Computed values

## Sc2ZrCo (space group Cmcm)
r2SCAN meta-GGA results
magnetic moment: 0.00 μB per atom

## ScNiRh4In2 (space group P4/mmm)
r2SCAN meta-GGA results
magnetic moment: 0.00 μB per atom

## Li7PuO6 (space group R3)
r2SCAN meta-GGA results
magnetic moment: 0.21 μB per atom

## Cr2TaS6 (space group C2/m)
r²SCAN+rVV10 results
magnetic moment: 0.00 μB per atom

## Fe5Rh (space group C2/m)
r2SCAN meta-GGA results
magnetic moment: 2.46 μB per atom

## Rh4Au2Ni5 (space group P-1)
HISS results
magnetic moment: 0.85 μB per atom

## LaNi12B6 (space group Cmc21)
vdW-DF-cx results
magnetic moment: 0.00 μB per atom

## Y2CoNiSn4 (space group Pm)
r2SCAN meta-GGA results
magnetic moment: 0.00 μB per atom

## Nb3Co8Ag (space group P3m1), under 12 GPa
BEEF-vdW results
magnetic moment: 0.23 μB per atom

## ordered Mg0.9375Cd0.0625O (space group Cmmm)
HSE06 hybrid DFT results
magnetic moment: 0.00 μB per atom

## RhPt6Zn (space group P4/mmm)
r2SCAN meta-GGA results
magnetic moment: 0.27 μB per atom

## Mg5O4(OH)2 (space group P-3m1)
r²SCAN+rVV10 results
magnetic moment: 0.00 μB per atom